{"compound": "Hg2ZnTe3", "space_group": "Imm2", "method": "r2SCAN", "net moment [μB/formula unit]": 0.00}
{"compound": "Sr5Zn6As8", "space_group": "C2/m", "method": "r2SCAN", "net moment [μB/formula unit]": 0.00}
{"compound": "Heusler Ru2TaAl", "method": "r2SCAN", "net moment [μB/formula unit]": 0.00}
{"compound": "PON", "space_group": "Cmcm", "method": "r2SCAN", "net moment [μB/formula unit]": 0.00}
{"compound": "Y2Ni9B", "space_group": "P6/mmm", "method": "r2SCAN", "remark": "the magnetic order is undecided", "net moment [μB/formula unit]": 0.00}
{"compound": "Ga3AsO6", "space_group": "R3m", "method": "r²SCAN+rVV10", "net moment [μB/formula unit]": 0.00}
{"compound": "WCoPt2", "space_group": "Cmcm", "method": "LAK", "remark": "another spin order may be lower", "net moment [μB/formula unit]": 2.17}
{"compound": "SrLuMgGa2S6F", "space_group": "P312", "method": "r²SCAN+rVV10", "net moment [μB/formula unit]": 0.00}
{"compound": "KEuO2", "space_group": "R-3m", "method": "r2SCAN", "remark": "the magnetic order is undecided", "net moment [μB/formula unit]": 6.0}
{"compound": "BaScHfSbSe6", "space_group": "Pc", "method": "HSEsol", "net moment [μB/formula unit]": 0.00}
{"compound": "AuGa26As27", "space_group": "F-43m", "method": "r2SCAN", "net moment [μB/formula unit]": 0.00}
{"compound": "Sc2Ag2Zn15", "space_group": "R-3m", "method": "r2SCAN", "net moment [μB/formula unit]": 0.00}
{"compound": "Li3ZnGaGe4", "space_group": "P6_3mc", "method": "PBE", "net moment [μB/formula unit]": 0.00}
{"compound": "pyrite-type RhSe2", "space_group": "Pa-3", "method": "vdW-DF2", "net moment [μB/formula unit]": 0.00}
{"compound": "Pt2Pd3Ni3", "space_group": "Pmmm", "method": "HSE06", "remark": "another spin order may be lower", "net moment [μB/formula unit]": 5.05}
{"compound": "Sc3HfZrCN4", "space_group": "P6_3mc", "method": "r2SCAN", "net moment [μB/formula unit]": 0.00}
{"compound": "Mg2ZrMnN4", "space_group": "P2/m", "method": "PBEsol", "remark": "another spin order may be lower", "net moment [μB/formula unit]": 2.99}
{"compound": "Rb3AuSn4", "space_group": "Pmmn", "method": "r²SCAN+rVV10", "net moment [μB/formula unit]": 0.00}
{"compound": "Ca6Pd2N", "space_group": "P2_1/c", "method": "r2SCAN", "net moment [μB/formula unit]": 0.31}
{"compound": "Co3Fe9O16", "space_group": "P2", "method": "r²SCAN+U", "net moment [μB/formula unit]": 13.00}
{"compound": "calcium chromite", "space_group": "P2/c", "method": "r²SCAN+U", "net moment [μB/formula unit]": 0.00}
{"compound": "MnFe4Si3", "space_group": "Amm2", "method": "r2SCAN", "remark": "the magnetic order is undecided", "net moment [μB/formula unit]": 10.5}
{"compound": "GdHg2Sn", "space_group": "Fm-3m", "method": "r2SCAN", "net moment [μB/formula unit]": 0.00}
{"compound": "green phase Er211", "method": "r²SCAN+D4", "remark": "in its own antiferromagnetic order; 4f moments left out", "net moment [μB/formula unit]": 0.00}